Pb4CdTe5 in Immm / GFN1-xTB (tight binding) / cell volume (20 atoms): 600.8 Å³
In3B2P2Sb3 in R3m / PET-OMAD-S (machine-learned potential) / volume of the conventional unit cell (hexagonal axes, Z = 3): 709.3 Å³ / volume per atom: 23.64 Å³
LiMgHBr2 in P2/m / DFT-PBEsol / conventional cell volume: 99.16 Å³ / number of formula units Z: 1
Si3Ge5 in P-43m / RPBE / conventional cell volume: 184.2 Å³ / number of atoms in the cell: 8
Ba3In2WO9 in P-3m1 / PET-OMat-S+D3(BJ) (machine-learned potential) / cell volume (15 atoms): 222.0 Å³
body-centered cubic Tc / MACE-MPA-0 (machine-learned potential) / cell volume V (2 atoms): 29.26 Å³
PdNiSi in F-43m / DFT-PBEsol / volume of the conventional unit cell (12 atoms): 169.0 Å³
Mo2SF in P-6m2 / DFT-PBE / volume of the conventional unit cell (4 atoms): 58.48 Å³
HfV5 in Cmmm / DFT (r2SCAN) / cell volume (Z = 2): 176.9 Å³
NaBaRhH6 in F-43m / DFT (r2SCAN) / cell volume V: 469.8 Å³ / number of atoms in the cell: 36 / volume per atom: 13.05 Å³
Ti4MoWP4 in P4/m / PET-OMAD-S (machine-learned potential) / unit cell volume: 137.1 Å³ / number of formula units Z: 1
CrRh2Pb in I4/mmm / DFT (LDA) / conventional cell volume (Z = 2): 120.0 Å³
LaF3 in Pmmn / DFT (r2SCAN) / volume of the conventional unit cell: 101.4 Å³ / number of formula units Z: 2
Mg3In3Sn2 in Pmmm / DFT (r2SCAN) / conventional cell volume (Z = 1): 191.5 Å³
Ba4O3 in P-43m / DFT (r2SCAN) / unit-cell volume: 222.7 Å³ / number of atoms in the cell: 7
Cd2Zn2S3Se in Cm / MACE-MPA-0 (machine-learned potential) / cell volume: 384.6 Å³ / number of atoms in the cell: 16